r²SCAN+rVV10 predicts that NbSeS (P63mc) has an elastic tensor component C11 of 173 GPa, an elastic tensor component C12 of 54.7 GPa, an elastic tensor component C13 of 9.3 GPa, an elastic tensor component C33 of 44.2 GPa and an elastic tensor component C44 of 13.3 GPa.